Simulation summary

PET-OMat-S (machine-learned potential) gives Sc4TiN4 [I4/m] a cell volume V of 224.4 Å³ and a number of atoms in the cell of 18.

PBE+D3(BJ) gives W2Sn2S3Se5 [P3m1] a cell volume V (12 atoms) of 253.8 Å³ and a volume per atom of 21.15 Å³.

PBE+U gives Pb2ZrTiO6 [Pmm2] a cell volume V of 143.7 Å³ and a number of atoms in the cell of 10.

r2SCAN gives SmRh6Ge4 [P-6m2] a cell volume V (Z = 1) of 170.3 Å³.

PBEsol gives BaCaCdAsBi [Cmc21] a cell volume V (20 atoms) of 612.0 Å³ and a volume per atom of 30.60 Å³.

PBE+D3(BJ) predicts that ordered Sn0.5Ge0.5Se2 [P2/m] has a cell volume V (6 atoms) of 142.4 Å³.

SevenNet-l3i5 (machine-learned potential) gives Al3FeCo2Ni2 [I4mm] a cell volume V of 190.3 Å³ and a number of atoms in the cell of 16.

PET-MAD-S 1.6 (machine-learned potential) gives face-centered cubic rhenium a cell volume V (4 atoms) of 58.95 Å³ and a volume per atom of 14.74 Å³.

SevenNet-l3i5 (machine-learned potential) gives Ba2Sc2O5 [C2/m] a cell volume V of 309.3 Å³ and a number of formula units Z of 2.

rVV10 predicts that Zr4C2SbTe [P-6m2] has a cell volume V (Z = 1) of 148.6 Å³ and a volume per atom of 18.57 Å³.

PBEsol gives RhCo [P-6m2] a cell volume V (Z = 1) of 24.56 Å³ and a volume per atom of 12.28 Å³.

PBE predicts that BP2N [Pmm2] has a cell volume V of 42.92 Å³ and a number of atoms in the cell of 4.

r2SCAN predicts that Sn7Si2C [R3m] has a cell volume V (hexagonal axes, Z = 3) of 859.7 Å³ and a volume per atom of 28.66 Å³.

r2SCAN gives MoRu5CoAl5 [I-4m2] a cell volume V of 317.8 Å³ and a number of formula units Z of 2.

r2SCAN gives Sc2Zr4GaC4Br [P63/mmc] a cell volume V of 375.8 Å³, a number of atoms in the cell of 24 and a volume per atom of 15.66 Å³.

PET-OMAD-S (machine-learned potential) predicts that GaAlAs2 [P1] has a cell volume V of 182.6 Å³ and a number of formula units Z of 2.

r2SCAN gives IrCu [I41/amd] a cell volume V (8 atoms) of 103.8 Å³.

PBEsol gives MnPtO3 [R3c] a cell volume V (hexagonal axes, Z = 6) of 326.1 Å³.

LDA predicts that BaPdZnIn [R3m] has a cell volume V (hexagonal axes, 12 atoms) of 299.2 Å³.

r2SCAN+rVV10 predicts that thallous fluoride (TlF) [Cmcm] has a cell volume V (8 atoms) of 173.2 Å³.

PET-MAD-S 1.6 (machine-learned potential) gives ScIrSn [P-62m] a cell volume V of 168.0 Å³ and a number of formula units Z of 3.

HISS predicts that TiIr [Cmmm] has a cell volume V (Z = 4) of 116.7 Å³.

HSE06+D3(BJ) gives GeBiSe3 [R-3] a cell volume V (hexagonal axes, 30 atoms) of 784.4 Å³ and a volume per atom of 26.15 Å³.

r2SCAN gives Zr3B2 [P4/mbm] a cell volume V of 151.8 Å³ and a number of formula units Z of 2.